Computed values

Calculations on the Mn 2p core level of Ba4MnRuO8 (Cmmm) (reference: ferromagnetic MnP, in space group 62) with r²SCAN yield a core-level binding energy shift due to initial-state effects of 0.08 eV.